compound, symmetry, functional, result
Sn2SeS, P21/c, r2SCAN+rVV10, unit cell volume (16 atoms) 414.6 Å³; volume per atom 25.91 Å³
lithium orthoantimonate, I4/mmm, vdW-DF2, unit cell volume 167.8 Å³; number of formula units Z 2
NaGa4, I4/mmm, r2SCAN meta-GGA, unit cell volume (10 atoms) 196.0 Å³
LiBaBiCl6, P312, r2SCAN+rVV10, unit cell volume 264.5 Å³; number of atoms in the cell 9
Li5Pd, P-62m, DFT (PBEsol), unit cell volume 94.02 Å³; number of atoms in the cell 6
Zr8H9, F-43m, DFT (PBEsol), unit cell volume 839.1 Å³; number of atoms in the cell 68
Hf2TiNbSi4, Pmmm, DFT (PBEsol), unit cell volume (Z = 1) 127.4 Å³
Pb2LaNbO6, C2/m, r2SCAN meta-GGA, unit cell volume (20 atoms) 311.3 Å³
BiMg8RhSn14O40, Pm, r2SCAN meta-GGA, unit cell volume 833.3 Å³; number of atoms in the cell 64; volume per atom 13.02 Å³
YSc2GaN4, Pmm2, r2SCAN meta-GGA, unit cell volume 115.7 Å³; number of formula units Z 1
HfSnS4, P-42_1m, DFT (PBE), unit cell volume (12 atoms) 281.6 Å³
NaScP2Se6, P2/c, r2SCAN meta-GGA, unit cell volume (20 atoms) 541.6 Å³
HfIn2, P4/mmm, MACE-MPA-0 (machine-learned potential), unit cell volume 70.93 Å³; number of atoms in the cell 3
InBS3, R-3c, r2SCAN+rVV10, "unit cell volume (hexagonal axes, 30 atoms) 583.8 Å³"
In2HfC, P63/mmc, DFT (PBEsol), unit cell volume (Z = 2) 144.0 Å³
MnZn3Te4, P-42m, HISS, unit cell volume 236.2 Å³; number of formula units Z 1; volume per atom 29.53 Å³
Cd4Hg4TeS7, P1, r2SCAN meta-GGA, unit cell volume 429.9 Å³; number of atoms in the cell 16
Pb7PdCr8O32, P1, r2SCAN meta-GGA, unit cell volume (Z = 1) 714.7 Å³
MnIn2, P4/mmm, HSE06 hybrid DFT, unit cell volume (Z = 1) 72.40 Å³; volume per atom 24.13 Å³
CeOS, P3m1, PBE+D3(BJ), unit cell volume (9 atoms) 174.5 Å³
Hf5RhNi4, P4/mmm, MACE-MPA-0 (machine-learned potential), unit cell volume 164.5 Å³; number of formula units Z 1
La3Au2Al7, R-3m, r2SCAN meta-GGA, unit cell volume (hexagonal axes) 756.7 Å³; number of atoms in the cell 36
indium monosulfide, Pnnm, HSE06 hybrid DFT, unit cell volume 203.6 Å³; number of atoms in the cell 8; volume per atom 25.45 Å³
Ti10PdPt, C2/m, EAM (force field), unit cell volume (24 atoms) 418.2 Å³; volume per atom 17.43 Å³